DFT-r2SCAN run on Cu2WO5 (space group C2/m) finished: magnetic moment = 0.00 μB per atom
vdW-DF-C09 run on ZnCrF6 (space group R-3) finished: magnetic moment = 0.25 μB per atom
r2SCAN+rVV10 run on ZrCo2As2 (space group I4/mmm) finished: magnetic moment = 0.29 μB per atom
DFT-r2SCAN run on Sr4HfV3O12 (space group Im-3m) finished: magnetic moment = 0.15 μB per atom
DFT-HSE06 run on Chevrel-phase Mo₆NpSe₈, +1.5% biaxial strain in the (0001) plane finished: magnetic moment = 0.20 μB per atom
r2SCAN+rVV10 run on tetragonal Ga₄PbSb₂Te (space group I4̄2m) finished: magnetic moment = 0.00 μB per atom
r2SCAN+U run on cubic O₁₂PaTl₄U₃ (space group Im3̄m) finished: magnetic moment = 0.00 μB per atom
DFT-r2SCAN run on hexagonal C₂Cr₃Ga (space group P6₃/mmc) finished: magnetic moment = 0.38 μB per atom
BLYP run on L12 uranium trialuminide (remark: in its own antiferromagnetic order) finished: magnetic moment = 0.00 μB per atom
DFT-r2SCAN run on CoNi2Cu4 (space group I4/mmm) (remark: the magnetic order is undecided) finished: magnetic moment = 0.00 μB per atom
r2SCAN+rVV10 run on tetragonal As₂Ge₃TeZn₂ (space group P4̄m2) finished: magnetic moment = 0.00 μB per atom
DFT (LDA) run on trigonal Bi₂Ga₂Te₅ (space group P3̄m1) finished: magnetic moment = 0.00 μB per atom